| Formula | Symmetry | Functional | Result |
|---|---|---|---|
| Co2 Hf2 Nb1 | Immm | r2SCAN | Nb quadrupolar coupling magnitude 67.6 MHz; highest Nb NQR frequency 11.2 MHz; electric field gradient V_zz at Co 2.11 ×10²¹ V/m²; EFG asymmetry parameter η at the Co site 0.25; Co quadrupolar coupling magnitude 21.4 MHz; highest Co NQR frequency 4.57 MHz |
| Ba1 Ga3 Pd1 Pt1 | Cmcm | r2SCAN | Pd quadrupolar coupling magnitude 56.0 MHz; highest Pd NQR frequency 14.9 MHz |
| K3TcO2(CN)4 | P-1 | r2SCAN | O quadrupolar coupling magnitude 4.58 MHz; highest O NQR frequency 1.37 MHz |
| TiNi4Al3 | P4/mmm | r2SCAN | Ni quadrupolar coupling magnitude 3.81 MHz; highest Ni NQR frequency 1.91 MHz |
| Li1 Mn1 O6 Pb2 | R3 | r2SCAN | Mn quadrupolar coupling magnitude 0.983 MHz; highest Mn NQR frequency 0.295 MHz |
| KTaB2O6 | Pmn21 | r2SCAN | Ta quadrupolar coupling magnitude 1206 MHz; highest Ta NQR frequency 256 MHz; electric field gradient V_zz at B 2.63 ×10²¹ V/m²; EFG asymmetry parameter η at the B site 0.25; B quadrupolar coupling magnitude 2.58 MHz; highest B NQR frequency 1.30 MHz |
| Au2 Ca1 Pd3 | P6/mmm | r2SCAN | Pd quadrupolar coupling magnitude 104 MHz; highest Pd NQR frequency 30.8 MHz |
| Nb1 Ta1 W1 | Cmcm | r2SCAN | Nb quadrupolar coupling magnitude 4.96 MHz; highest Nb NQR frequency 0.813 MHz; electric field gradient V_zz at W 1.02 ×10²¹ V/m²; EFG asymmetry parameter η at the W site 0.04 |
| Al6 Cr1 O16 Sr4 | I-4m2 | r2SCAN | Cr quadrupolar coupling magnitude 4.45 MHz; highest Cr NQR frequency 2.23 MHz |
| Cr1 N3 Sr1 | P2_1/m | r2SCAN | Cr quadrupolar coupling magnitude 1.54 MHz; highest Cr NQR frequency 0.820 MHz |
| Ca1 F5 Mn1 | P2_1/c | r2SCAN+U | Mn quadrupolar coupling magnitude 60.9 MHz; highest Mn NQR frequency 18.2 MHz |
| Co1 In2 Pd3 Se6 | P-3m1 | r2SCAN | In quadrupolar coupling magnitude 113 MHz; highest In NQR frequency 18.9 MHz; electric field gradient V_zz at Se 5.75 ×10²¹ V/m²; EFG asymmetry parameter η at the Se site 0.96 |
| Bi1 Cu1 Sn1 Te3 | P2_1/m | r2SCAN+rVV10 | Cu quadrupolar coupling magnitude 32.9 MHz; highest Cu NQR frequency 16.7 MHz; electric field gradient V_zz at Sn -4.19 ×10²¹ V/m²; EFG asymmetry parameter η at the Sn site 0.36 |
| Bi1 In2 O8 Ru1 | Cmmm | r2SCAN | In quadrupolar coupling magnitude 70.0 MHz; highest In NQR frequency 11.7 MHz; electric field gradient V_zz at Ru -18.7 ×10²¹ V/m²; EFG asymmetry parameter η at the Ru site 0.29; Ru quadrupolar coupling magnitude 208 MHz; highest Ru NQR frequency 61.4 MHz |
| In1 Y1 Zn1 | Imm2 | r2SCAN | In quadrupolar coupling magnitude 207 MHz; highest In NQR frequency 34.4 MHz |
| C1 Mg1 Mn1 Ni2 | P4/mmm | r2SCAN | Mn quadrupolar coupling magnitude 120 MHz; highest Mn NQR frequency 36.0 MHz; electric field gradient V_zz at Ni -1.96 ×10²¹ V/m²; EFG asymmetry parameter η at the Ni site 0.66; Ni quadrupolar coupling magnitude 7.68 MHz; highest Ni NQR frequency 4.11 MHz |
| PbUHfO6 | P-31c | r2SCAN | Hf quadrupolar coupling magnitude 714 MHz; highest Hf NQR frequency 153 MHz; electric field gradient V_zz at O -1.55 ×10²¹ V/m²; EFG asymmetry parameter η at the O site 0.76; O quadrupolar coupling magnitude 0.959 MHz; highest O NQR frequency 0.264 MHz |
| Ca1 O9 Ti4 | P4/n | r2SCAN | Ti quadrupolar coupling magnitude 29.0 MHz; highest Ti NQR frequency 5.99 MHz |
| Hf1 O2 | Pbcn | r2SCAN | O quadrupolar coupling magnitude 1.13 MHz; highest O NQR frequency 0.335 MHz |
| Ba1 P2 Zn2 | P-3m1 | r2SCAN | Zn quadrupolar coupling magnitude 2.30 MHz; highest Zn NQR frequency 0.691 MHz; electric field gradient V_zz at P -1.49 ×10²¹ V/m²; EFG asymmetry parameter η at the P site 0.00 |
| Ca2 In1 Zn1 | P4/mmm | r2SCAN | Zn quadrupolar coupling magnitude 5.90 MHz; highest Zn NQR frequency 1.77 MHz; electric field gradient V_zz at In -9.81 ×10²¹ V/m²; EFG asymmetry parameter η at the In site 0.00; In quadrupolar coupling magnitude 183 MHz; highest In NQR frequency 30.5 MHz |